| Formula | Space group | Functional | Reflectance (450 nm) [%] | Reflectance (550 nm) [%] | Reflectance (633 nm) [%] | Reflectance (650 nm) [%] |
|---|---|---|---|---|---|---|
| CuTi4N2S | P-6m2 | r2SCAN | 51 | 54 | 54 | 54 |
| tetragonal Al4GaV4 | No. 139 | r2SCAN | 53 | 56 | 52 | 51 |